Computed values

formula; space group; system; functional; result
Sb2O13Se4; Pc, No. 7; -; DFT (r2SCAN); "E_above_hull 0.0 meV atom⁻¹; cohesive energy Ec 3.72 eV/atom; theoretical density 4.77 g/cm3; formation energy with SOC -0.967 eV/atom"
BiLa3Na4S8; R-3m, No. 166; -; r2SCAN+rVV10; "E_above_hull 1 meV atom⁻¹; cohesive energy Ec 4.60 eV/atom; theoretical density 4.09 g/cm3; formation energy with SOC -1.799 eV/atom"
NH4MnAs3S6; R3; -; DFT (r2SCAN); "phonon free energy at 50 K 115 meV atom⁻¹; phonon free energy at 100 K 111 meV atom⁻¹; phonon free energy at 200 K 96 meV atom⁻¹; phonon free energy at 298 K 73 meV atom⁻¹; phonon free energy at 600 K -31 meV atom⁻¹; phonon free energy at 1000 K -219 meV atom⁻¹"
TcRb2I6; Fm-3m, No. 225; -; r2SCAN+rVV10; "mean-field transition temperature TMF 32 K; θCW -95 K; spin-wave bandwidth 11 meV; maximum spin-wave velocity 9.3 km/s"
Ni4Nb4SiGe3; I4mm, No. 107; +1.5% uniaxial deformation along [110], cell otherwise fixed; DFT (r2SCAN); minimum optical phonon frequency ω_min at the Γ point (imaginary modes negative) 103.4 cm^-1
Ga2CuAsSe2; I-4m2, No. 119; Mg at the Cu position (Mg_Cu); r2SCAN with HSE06 band edges; "(1+/0) defect level above the top of the valence band 0.88 eV; (1+/0) defect level below the bottom of the conduction band 0.01 eV"
InB3O6; C2, No. 5; -; r2SCAN + spin-orbit coupling; "energy separation of the spin-split valence bands 0.00 meV; spin splitting of the conduction band 0.00 meV"
Sc2GeTe4; C2/m; -; hybrid DFT (HSE06); computed E_gap 0.84 eV